r²SCAN+rVV10 run on In2MnTeO8 (space group Cmmm) (remark: other calculations of this phase find no net moment) finished: total magnetic moment = 3.0 μB per formula unit
r²SCAN+rVV10 run on KNaTe2 (space group P63/mmc) finished: total magnetic moment = 0.00 μB per formula unit
r²SCAN run on LuMn2Si2 (space group I4/mmm) (remark: other calculations of this phase find no net moment) finished: total magnetic moment = 4.44 μB per formula unit
r²SCAN+rVV10 run on K6Na2LiSb3Se6S6 (space group Fmm2) finished: total magnetic moment = 0.00 μB per formula unit
PBE run on Ta2AlC MAX phase (space group P63/mmc) finished: total magnetic moment = 0.00 μB per formula unit
r²SCAN run on Ti3V2Si3 (space group P63/mcm) finished: total magnetic moment = 0.00 μB per formula unit
r²SCAN+rVV10 run on Ta3Nb (space group Fm-3m) finished: total magnetic moment = 0.00 μB per formula unit
PBEsol run on ErMnCo4 (space group F-43m) (remark: another spin order may be lower) finished: total magnetic moment = 12.16 μB per formula unit
r²SCAN run on Ta3Cr3BP2 (space group P-62m) finished: total magnetic moment = 0.00 μB per formula unit
PBEsol run on Mg3MnZn2O6 (space group P3m1) (remark: not the ground state) finished: total magnetic moment = 4.95 μB per formula unit
HLE17 run on NiWO4 (space group P2/c) (remark: other calculations of this phase find no net moment) finished: total magnetic moment = 2.00 μB per formula unit
r²SCAN run on Na2FeSnSe4 (space group I-4) (remark: not the ground state) finished: total magnetic moment = 0.00 μB per formula unit
r²SCAN run on Ag2NiPdF6 (space group R-3) finished: total magnetic moment = 0.00 μB per formula unit
LDA run on LaMn2B2 (space group Fmmm) (remark: another spin order may be lower) finished: total magnetic moment = 2.39 μB per formula unit
r²SCAN run on FeSi (space group P21/c) (remark: other calculations of this phase find no net moment) finished: total magnetic moment = 0.96 μB per formula unit
r²SCAN+rVV10 run on Ba2CaB2N4 (space group R-3m) finished: total magnetic moment = 0.00 μB per formula unit